{"compound": "glassy Al₂₅Hf₁₂.₅O₆₂.₅ (at.%)", "system": "Co_Hf", "method": "HSE06", "remark": "this method missed its lab check; a learned potential made the glass; only 2 of 6 sites gave a value", "standard deviation of the site distribution of vertical levels for the +1 to 0 transition, referenced to the valence band top [eV]": 0.69}